According to MS-PBEl, a neutral vacant tungsten site in ScInW₂O₈ [P3̄m1, trigonal] (pure-element reservoirs, 36-atom supercell) (remark: doubtful: it includes the strain energy of another functional's geometry) has a ΔEf of 3.01 eV.
According to r2SCAN, a neutral vacant hafnium site in ordered BaHf₀.₂₅Ti₀.₇₅O₃ [I4mm, tetragonal] (in the hafnium-rich limit) has a ΔEf of 14.88 eV.
According to r2SCAN, a neutral vacant oxygen site in Lu₆WO₁₂ [R3̄, rhombohedral] (18f site at (0.03, 0.18, 0.89), O-rich conditions) has a ΔEf of 6.09 eV.
According to PBEsol, a neutral In vacancy in K3InBr4 [I4/mmm] (32-atom cell, from the pure elements) has a ΔEf of 0.61 eV.
According to r2SCAN, neutral antisite aluminum on the nitrogen sublattice (site 2 of 2) in Zr₄AlN₃ [P6₃/mmc, hexagonal] (pure-element reservoirs, 48-atom supercell) has a ΔEf of 7.11 eV.
According to MACE-MPA-0 (machine-learned potential), a neutral vacant zinc site (14-fold site) in TiAu₂Zn₂ [Cmcm, orthorhombic] (pure-element reservoirs, 30-atom supercell) (remark: doubtful: it relaxed to a cell whose proportions differ from the given one's by over 8%) has a ΔEf of 0.79 eV.
According to LDA, a neutral vacant oxygen site in Ti₆Sn₂O [Fm3̄m, cubic] (pure-element reservoirs, 36-atom supercell) (remark: doubtful: it includes the strain energy of another functional's geometry) has a ΔEf of 6.04 eV.
At the r2SCAN level, a neutral vacant silicon site in Ta₃Ni₂Si [Fd3̄m, cubic] (in the silicon-rich limit) shows a ΔEf of 4.03 eV.